First-principles data

According to r2SCAN+rVV10 with HSE06 band edges, Cmcm NbB(010) on F-43m AlAs(110) (remark: this method failed a lab check: a barrier's change between two metals on one substrate) has an n-type barrier height of 0.97 eV and a p-type barrier height of 1.01 eV. According to r2SCAN with HSE06 band edges, a substitutional Co impurity at the Ca site (Co$_{\mathrm{Ca}}$) in SrCa$_5$S$_6$ (C2/m) (site multiplicity 4, Wyckoff letter h, frac. coords 0 0.17 0.5) has a zero-phonon line energy E$_{ZPL}$ for capture of a hole by the defect with charge -1 of 2.14 eV, a reorganisation energy λ for hole capture by a centre of charge -1 of 0.69 eV, an average phonon energy ⟨ħω⟩ for hole trapping at a defect of charge -1 of 24 meV, a lower bound on the Huang–Rhys factor S for hole capture in charge state -1 of 28.7, a classical NMP hole-capture barrier (initial charge state -1) of 0.75 eV and an emission maximum assuming radiative hole capture by a center of charge -1 of 1.44 eV. According to r²SCAN, TbBi$_2$O$_4$I (P4/mmm) (300 K) has a median phonon mean free path for heat conduction of 19 nm, a median heat-carrier speed of 1.9 km/s and a median lifetime of heat-carrying phonons of 11 ps. According to r²SCAN, YIn2 (I41/amd) has an absorption cross section per unit volume of a small sphere in water from 400 to 700 nm of 15 μm²/μm³ and an absorption cross section per unit volume of a small sphere in water from 700 to 1350 nm of 4.4 μm²/μm³. At the PBE0 level, Al$_4$PAs$_3$ (P$\bar{4}$m2) (+2% (001) biaxial strain) shows a calculated band gap of 2.70 eV. According to r²SCAN, K$_3$Ta(O$_2$)$_4$ (I$\bar{4}$2m) has a high-frequency dielectric constant ε$_∞$ of 2.60, an ε$_{ion}$ of 7.56, an index of refraction (n) of 1.61, a birefringence δ of 0.020, a sub-bandgap reflectance of 0.055 and an electronic polarizability of 15.0 Å³ per formula unit. At the r²SCAN level, the 193Ir Mössbauer spectrum of Mg$_6$Ir$_2$Pt (P$\bar{3}$m1) shows an Ir isomer shift δ (vs. Ir metal) of 0.31 mm/s. According to r²SCAN, MnFeAl$_2$ (Cmmm) has a C$_{11}$ of 283 GPa, a C$_{12}$ of 85.9 GPa, a C$_{13}$ of 9.0 GPa, a C$_{22}$ of 165 GPa, a C$_{23}$ of 83.3 GPa and a C$_{33}$ of 276 GPa. At the r²SCAN level, Cr$_3$NiP$_4$ (Pm) shows a G of 105 GPa, a Young's modulus of 239 GPa, a Poisson's ratio ν of 0.14, a ρ$_{calc}$ of 5.55 g/cm^3, a K of 105 GPa and a universal anisotropy factor A$_U$ of 0.47. According to r2SCAN with spin–orbit coupling, Y$_2$MgSe$_4$ (Pnma) has a spin splitting of the valence band of 0.00 meV, a linear spin-splitting coefficient for holes of 0.00 eV Å, a spin splitting of the conduction band of 0.00 meV and a spin-splitting strength α in the conduction band of 0.00 eV Å. At the r2SCAN+rVV10 level, HgVSe2 (P63/mmc) shows a calculated band gap of 0.00 eV. According to r²SCAN, La$_2$VZnN (P4/mmm) has a wavelength of the dip in reflectivity of 740 nm and a reflectivity at the dip of 50 %. At the r²SCAN level, AuSb (Fm$\bar{3}$m) shows a calculated band gap of 0.00 eV. At the HSE level, a Hf-on-Ba antisite defect (Hf$_{\mathrm{Ba}}$) in BaHf(BO$_3$)$_2$ (R$\bar{3}$c) shows a transition level ε(-1/-2) measured from the VBM of 5.53 eV, a transition level ε(-1/-2) measured down from the CBM of 1.06 eV, a transition level ε(-2/-3) measured from the VBM of 6.03 eV, a transition level ε(-2/-3) measured down from the CBM of 0.57 eV, a transition level ε(-3/-4) measured from the VBM of 6.30 eV and a transition level ε(-3/-4) measured down from the CBM of 0.30 eV. At the r²SCAN level, La3FeSn (Pm-3m) shows an electric field gradient V$_{zz}$ at La of 24.5 ×10²¹ V/m², a (V$_{xx}$ − V$_{yy}$)/V$_{zz}$ at the La site of 0.00, a size of the La NMR quadrupolar coupling C$_Q$ of 122 MHz, a highest nuclear quadrupole resonance frequency of lanthanum of 26.2 MHz, an electric field gradient V$_{zz}$ at Fe of 0.00 ×10²¹ V/m² and an electric field gradient V$_{zz}$ at Sn of 0.00 ×10²¹ V/m². According to r2SCAN+rVV10, C$_{30}$H$_{34}$O$_2$ (P$\bar{1}$) has an electric field gradient V$_{zz}$ at O of -18.9 ×10²¹ V/m², a (V$_{xx}$ − V$_{yy}$)/V$_{zz}$ at the O site of 0.31, a size of the O NMR quadrupolar coupling C$_Q$ of 11.7 MHz and a highest nuclear quadrupole resonance frequency of oxygen of 3.45 MHz.